Task: estimate the DFT-r2SCAN result for barium hafnium sulfide (P4/mbm).
Answer: barium electric field gradient (V<sub>zz</sub>) 8.51 ×10²¹ V/m², EFG asymmetry parameter η at the Ba site 0.45, absolute value of the nuclear quadrupole coupling constant of barium 48.6 MHz, maximum barium nuclear quadrupole resonance (NQR) frequency 25.1 MHz, hafnium electric field gradient (V<sub>zz</sub>) 6.00 ×10²¹ V/m² and EFG asymmetry parameter η at the Hf site 0.00

Q: What does DFT-r2SCAN give for Ca(HF)(AsF<sub>6</sub>)<sub>2</sub> (P2<sub>1</sub>/c)?
A: The calcium electric field gradient (V<sub>zz</sub>) is 1.32 ×10²¹ V/m², the EFG asymmetry parameter η at the Ca site is 0.58, the absolute value of the nuclear quadrupole coupling constant of calcium is 1.30 MHz, the maximum calcium nuclear quadrupole resonance (NQR) frequency is 0.269 MHz, the hydrogen electric field gradient (V<sub>zz</sub>) is 4.26 ×10²¹ V/m² and the EFG asymmetry parameter η at the H site is 0.01.

Q: What does DFT-r2SCAN give for Mg<sub>2</sub>ZrRh<sub>4</sub>Ga (P4/mmm)?
A: The zirconium electric field gradient (V<sub>zz</sub>) is 0.95 ×10²¹ V/m², the EFG asymmetry parameter η at the Zr site is 0.00, the absolute value of the nuclear quadrupole coupling constant of zirconium is 4.05 MHz, the maximum zirconium nuclear quadrupole resonance (NQR) frequency is 1.22 MHz, the rhodium electric field gradient (V<sub>zz</sub>) is -3.50 ×10²¹ V/m² and the EFG asymmetry parameter η at the Rh site is 0.71.

Task: estimate the r2SCAN+rVV10 result for C<sub>16</sub>H<sub>17</sub>ClN<sub>4</sub>OS (P-1).
Answer: oxygen electric field gradient (V<sub>zz</sub>) -12.4 ×10²¹ V/m², EFG asymmetry parameter η at the O site 0.78, absolute value of the nuclear quadrupole coupling constant of oxygen 7.70 MHz, maximum oxygen nuclear quadrupole resonance (NQR) frequency 2.11 MHz, sulfur electric field gradient (V<sub>zz</sub>) 19.1 ×10²¹ V/m² and EFG asymmetry parameter η at the S site 0.85

Task: estimate the r2SCAN+rVV10 result for Ca<sub>2</sub>RhP (R3m).
Answer: rhodium electric field gradient (V<sub>zz</sub>) 9.64 ×10²¹ V/m², EFG asymmetry parameter η at the Rh site 0.00, phosphorus electric field gradient (V<sub>zz</sub>) 1.58 ×10²¹ V/m² and EFG asymmetry parameter η at the P site 0.00

Q: What does DFT-r2SCAN give for Sc<sub>2</sub>Mn<sub>2</sub>GeSiC (Cm)?
A: The carbon electric field gradient (V<sub>zz</sub>) is -2.21 ×10²¹ V/m² and the EFG asymmetry parameter η at the C site is 0.15.

Q: What does r2SCAN+rVV10 give for gallium bismide (P4/nmm)?
A: The gallium electric field gradient (V<sub>zz</sub>) is -1.89 ×10²¹ V/m², the EFG asymmetry parameter η at the Ga site is 0.00, the absolute value of the nuclear quadrupole coupling constant of gallium is 7.83 MHz, the maximum gallium nuclear quadrupole resonance (NQR) frequency is 3.92 MHz, the bismuth electric field gradient (V<sub>zz</sub>) is -23.7 ×10²¹ V/m² and the EFG asymmetry parameter η at the Bi site is 0.00.

Task: estimate the DFT-r2SCAN result for Ca<sub>2</sub>RhZn<sub>3</sub> (P6<sub>3</sub>/mmc).
Answer: calcium electric field gradient (V<sub>zz</sub>) 1.05 ×10²¹ V/m², EFG asymmetry parameter η at the Ca site 0.00, absolute value of the nuclear quadrupole coupling constant of calcium 1.03 MHz, maximum calcium nuclear quadrupole resonance (NQR) frequency 0.221 MHz, rhodium electric field gradient (V<sub>zz</sub>) -6.38 ×10²¹ V/m² and EFG asymmetry parameter η at the Rh site 0.00

Q: What does DFT-r2SCAN give for Zr3Pd4Bi2Sb2 (I-42m)?
A: The bismuth electric field gradient (V<sub>zz</sub>) is -24.5 ×10²¹ V/m², the EFG asymmetry parameter η at the Bi site is 0.17, the absolute value of the nuclear quadrupole coupling constant of bismuth is 250 MHz, the maximum bismuth nuclear quadrupole resonance (NQR) frequency is 41.5 MHz, the antimony electric field gradient (V<sub>zz</sub>) is 5.42 ×10²¹ V/m² and the EFG asymmetry parameter η at the Sb site is 0.76.

Q: What does DFT-r2SCAN give for monoclinic Cs₂RbK₂ReO₆ (C2/m)?
A: The rhenium electric field gradient (V<sub>zz</sub>) is 2.76 ×10²¹ V/m², the EFG asymmetry parameter η at the Re site is 0.01, the absolute value of the nuclear quadrupole coupling constant of rhenium is 130 MHz and the maximum rhenium nuclear quadrupole resonance (NQR) frequency is 38.9 MHz.

Task: estimate the r2SCAN+rVV10 result for C<sub>6</sub>H<sub>6</sub>BNO<sub>4</sub> (P2<sub>1</sub>/c).
Answer: boron electric field gradient (V<sub>zz</sub>) 3.00 ×10²¹ V/m², EFG asymmetry parameter η at the B site 0.36, absolute value of the nuclear quadrupole coupling constant of boron 2.95 MHz, maximum boron nuclear quadrupole resonance (NQR) frequency 1.51 MHz, nitrogen electric field gradient (V<sub>zz</sub>) -2.81 ×10²¹ V/m² and EFG asymmetry parameter η at the N site 0.15

Task: estimate the DFT-r2SCAN result for Ca4SnS5 (I4).
Answer: calcium electric field gradient (V<sub>zz</sub>) -0.45 ×10²¹ V/m², EFG asymmetry parameter η at the Ca site 0.90, absolute value of the nuclear quadrupole coupling constant of calcium 0.440 MHz, maximum calcium nuclear quadrupole resonance (NQR) frequency 0.086 MHz, tin electric field gradient (V<sub>zz</sub>) -9.76 ×10²¹ V/m² and EFG asymmetry parameter η at the Sn site 0.00

Q: What does r2SCAN+U+rVV10 give for CsCr(NH3)6(ClO4)2Cl2 (R-3)?
A: The cesium electric field gradient (V<sub>zz</sub>) is 3.22 ×10²¹ V/m², the EFG asymmetry parameter η at the Cs site is 0.00, the absolute value of the nuclear quadrupole coupling constant of cesium is 0.267 MHz, the maximum cesium nuclear quadrupole resonance (NQR) frequency is 0.057 MHz, the chromium electric field gradient (V<sub>zz</sub>) is 0.015 ×10²¹ V/m² and the EFG asymmetry parameter η at the Cr site is 0.00.

Q: What does DFT-r2SCAN give for Ca<sub>2</sub>Ir<sub>5</sub>Si<sub>4</sub> (Fmmm)?
A: The calcium electric field gradient (V<sub>zz</sub>) is 1.42 ×10²¹ V/m², the EFG asymmetry parameter η at the Ca site is 0.90, the absolute value of the nuclear quadrupole coupling constant of calcium is 1.40 MHz, the maximum calcium nuclear quadrupole resonance (NQR) frequency is 0.274 MHz, the silicon electric field gradient (V<sub>zz</sub>) is -4.33 ×10²¹ V/m² and the EFG asymmetry parameter η at the Si site is 0.90.

Q: What does r2SCAN+U+rVV10 give for FePtCl6·6H2O (P-1)?
A: The iron electric field gradient (V<sub>zz</sub>) is 20.1 ×10²¹ V/m² and the EFG asymmetry parameter η at the Fe site is 0.02.

Task: estimate the r2SCAN+rVV10 result for Na<sub>2</sub>AgInI<sub>6</sub> (R3).
Answer: silver electric field gradient (V<sub>zz</sub>) 13.4 ×10²¹ V/m², EFG asymmetry parameter η at the Ag site 0.00, indium electric field gradient (V<sub>zz</sub>) 0.96 ×10²¹ V/m², EFG asymmetry parameter η at the In site 0.00, absolute value of the nuclear quadrupole coupling constant of indium 18.0 MHz and maximum indium nuclear quadrupole resonance (NQR) frequency 3.00 MHz

Task: estimate the DFT-r2SCAN result for Hf<sub>3</sub>Pd<sub>12</sub>Bi (P4/mmm).
Answer: bismuth electric field gradient (V<sub>zz</sub>) 12.0 ×10²¹ V/m², EFG asymmetry parameter η at the Bi site 0.00, absolute value of the nuclear quadrupole coupling constant of bismuth 122 MHz and maximum bismuth nuclear quadrupole resonance (NQR) frequency 20.4 MHz

Q: What does r2SCAN+U give for RbCr(SO<sub>4</sub>)<sub>2</sub> (P-3)?
A: The rubidium electric field gradient (V<sub>zz</sub>) is 4.16 ×10²¹ V/m², the EFG asymmetry parameter η at the Rb site is 0.00, the absolute value of the nuclear quadrupole coupling constant of rubidium is 13.4 MHz, the maximum rubidium nuclear quadrupole resonance (NQR) frequency is 6.71 MHz, the chromium electric field gradient (V<sub>zz</sub>) is -0.81 ×10²¹ V/m² and the EFG asymmetry parameter η at the Cr site is 0.00.

Task: estimate the DFT-r2SCAN result for Ba<sub>2</sub>TiSnO<sub>6</sub> (Fm-3m).
Answer: barium electric field gradient (V<sub>zz</sub>) 0.00 ×10²¹ V/m², titanium electric field gradient (V<sub>zz</sub>) 0.00 ×10²¹ V/m², tin electric field gradient (V<sub>zz</sub>) 0.00 ×10²¹ V/m², oxygen electric field gradient (V<sub>zz</sub>) 6.96 ×10²¹ V/m², EFG asymmetry parameter η at the O site 0.00 and absolute value of the nuclear quadrupole coupling constant of oxygen 4.31 MHz

Task: estimate the DFT-r2SCAN result for Ta<sub>5</sub>W<sub>5</sub>Mo<sub>2</sub> (C2/m).
Answer: molybdenum electric field gradient (V<sub>zz</sub>) 0.82 ×10²¹ V/m², EFG asymmetry parameter η at the Mo site 0.62, absolute value of the nuclear quadrupole coupling constant of molybdenum 0.434 MHz and maximum molybdenum nuclear quadrupole resonance (NQR) frequency 0.122 MHz

Task: estimate the r2SCAN+rVV10 result for Cs<sub>6</sub>CdO<sub>4</sub> (P6<sub>3</sub>mc).
Answer: cadmium electric field gradient (V<sub>zz</sub>) -3.13 ×10²¹ V/m² and EFG asymmetry parameter η at the Cd site 0.00

Task: estimate the r2SCAN+rVV10 result for Cs2PbI3Cl (Immm).
Answer: chlorine electric field gradient (V<sub>zz</sub>) 8.92 ×10²¹ V/m², EFG asymmetry parameter η at the Cl site 0.18, absolute value of the nuclear quadrupole coupling constant of chlorine 17.6 MHz and maximum chlorine nuclear quadrupole resonance (NQR) frequency 8.86 MHz

Task: estimate the r2SCAN+rVV10 result for BaPuO2(TeO3)2 (C2/m).
Answer: barium electric field gradient (V<sub>zz</sub>) 14.5 ×10²¹ V/m², EFG asymmetry parameter η at the Ba site 0.82, absolute value of the nuclear quadrupole coupling constant of barium 83.0 MHz, maximum barium nuclear quadrupole resonance (NQR) frequency 45.9 MHz, tellurium electric field gradient (V<sub>zz</sub>) -49.0 ×10²¹ V/m² and EFG asymmetry parameter η at the Te site 0.32

Task: estimate the r2SCAN+U result for rutile MoO2 (P42/mnm).
Answer: molybdenum electric field gradient (V<sub>zz</sub>) 10.7 ×10²¹ V/m², EFG asymmetry parameter η at the Mo site 0.97, absolute value of the nuclear quadrupole coupling constant of molybdenum 5.67 MHz, maximum molybdenum nuclear quadrupole resonance (NQR) frequency 1.51 MHz, oxygen electric field gradient (V<sub>zz</sub>) 1.01 ×10²¹ V/m² and EFG asymmetry parameter η at the O site 0.49